Calculated properties

According to DFT (PBE), InAlPSb (P3m1) has a volume of the unit cell (4 atoms) of 111.6 Å³.

According to DFT (r2SCAN), Al₄FeTb (No. 11) has a cell volume V of 208.6 Å³ and a number of formula units Z of 2.